At the r2SCAN meta-GGA level, CsLiTeO₄ (I4̄) shows an elongation of the equilibrium morphology of 1.04, a flatness of the Wulff polyhedron of 1, a percentage area of the main crystallographic form in the equilibrium habit of 54 %, a weighted surface energy of the Wulff shape of 0.32 J/m², an energy of formation of a 5 nm nanocrystal of -1.507 eV per atom and an ECS sphericity of 0.92.